Computed values

According to r2SCAN+rVV10, monolayer antimonene on As(0001) has a rigid work of separation of 0.235 J/m², an interlayer distance of 3.43 Å, a contact work function of 4.36 eV and a vacuum level shift on adding the 2D layer of -0.200 eV.
At the r2SCAN+rVV10 level, monolayer SnSe on Ca2N (remark: the sheet didn't stay whole) shows a rigid work of separation of 2.348 J/m², a contact work function of 3.616 eV and a vacuum level shift on adding the 2D layer of 0.561 eV.
At the r2SCAN+rVV10 level, monolayer WS2 on Ag(111) shows a rigid work of separation of 0.635 J/m², an interlayer distance of 2.76 Å, a contact work function of 4.58 eV and a vacuum level shift on adding the 2D layer of -0.313 eV.
At the r2SCAN+rVV10 level, monolayer SnSe on Cu(111) shows a rigid work of separation of 1.12 J/m², an interlayer distance of 2.48 Å, a contact work function of 4.89 eV and a vacuum level shift on adding the 2D layer of -0.709 eV.
At the r2SCAN+rVV10 level, 1L BiOBr in contact with Cd(0001) shows a rigid work of separation of 0.324 J/m², an interlayer distance of 3.372 Å, a contact work function of 3.896 eV and a vacuum level shift on adding the 2D layer of 0.506 eV.
According to r2SCAN+rVV10, 1L WSSe (S side down) in contact with Ti₂CCl₂ has a rigid work of separation of 0.307 J/m², an interlayer distance of 3.168 Å, a contact work function of 4.622 eV and a vacuum level shift on adding the 2D layer of -0.562 eV.
At the r2SCAN+rVV10 level, 1L PtSe₂ in contact with Bi(0001) shows a rigid work of separation of 0.319 J/m², an interlayer distance of 3.11 Å, a contact work function of 3.98 eV and a vacuum level shift on adding the 2D layer of 0.536 eV.
At the r2SCAN+rVV10 level, 1L arsenene in contact with Rh(110) (remark: the sheet didn't stay whole) shows a rigid work of separation of 3.69 J/m², an interlayer distance of 1.83 Å and a contact work function of 4.57 eV.
According to r2SCAN+rVV10, 1L SnS in contact with 1T-TaSe₂ has a rigid work of separation of 0.382 J/m², an interlayer distance of 3.07 Å and a contact work function of 4.83 eV.
At the r2SCAN+rVV10 level, 1L WSSe (S side down) in contact with Au(100) shows a rigid work of separation of 0.676 J/m², an interlayer distance of 2.73 Å, a contact work function of 5.179 eV and a vacuum level shift on adding the 2D layer of -1.145 eV.
According to r2SCAN+rVV10, 1L MoSe₂ in contact with HfSiS has a rigid work of separation of 0.304 J/m², an interlayer distance of 3.40 Å, a contact work function of 4.698 eV and a vacuum level shift on adding the 2D layer of 0.078 eV.
At the r2SCAN+rVV10 level, 1L InSe in contact with NiAl(110) shows a rigid work of separation of 0.380 J/m², an interlayer distance of 3.055 Å, a contact work function of 4.865 eV and a vacuum level shift on adding the 2D layer of -0.253 eV.
At the r2SCAN+rVV10 level, 1L Bi₂Te₃ in contact with Mo(100) (remark: the sheet didn't stay whole) shows a rigid work of separation of 3.885 J/m², an interlayer distance of 1.803 Å, a contact work function of 3.906 eV and a vacuum level shift on adding the 2D layer of 0.598 eV.
According to r2SCAN+rVV10, 1L GaTe in contact with Mo(110) has a rigid work of separation of 1.359 J/m², an interlayer distance of 2.55 Å, a contact work function of 4.621 eV and a vacuum level shift on adding the 2D layer of -0.412 eV.
According to r2SCAN+rVV10, monolayer ZrNCl on As(0001) has a rigid work of separation of 0.216 J/m², an interlayer distance of 3.42 Å, a contact work function of 4.38 eV and a vacuum level shift on adding the 2D layer of 0.390 eV.
At the r2SCAN+rVV10 level, 1L BiOCl in contact with Ag(111) shows a rigid work of separation of 0.383 J/m², an interlayer distance of 2.924 Å, a contact work function of 4.617 eV and a vacuum level shift on adding the 2D layer of -0.239 eV.